Computed values

Crystal & Space group & Method & net spin moment [μ_B/atom] \\
\hline
Na$_{4}$AuCd & I422 & PBEsol & 0.00 \\